[r²SCAN+rVV10] InGeS3 (space group P-31m): crystal density = 4.19 g/cc, energy above the convex hull of competing phases = 6 meV atom⁻¹, energy of cohesion = 3.76 eV per atom
[r²SCAN+rVV10 with dielectric-dependent hybrid r²SCAN band edges] I-42d CuInSe2(110) on I-42d AgInS2(110), fit 2 (remark: not checked against measurements): valence band discontinuity ΔEv (positive if higher in CuInSe2) = 0.78 eV, conduction band discontinuity ΔEc (positive if higher in CuInSe2) = -0.20 eV
[PET-MAD-S 1.6 (machine-learned potential)] InAl5P4Sb2 (space group P3m1) (remark: without LO-TO splitting): highest phonon wavenumber at q = 0 (without LO–TO splitting) = 442 cm^-1
[r2SCAN meta-GGA] RbGa3O5 (space group Pmma), (011) surface plane: surface energy γ = 0.95 J/m²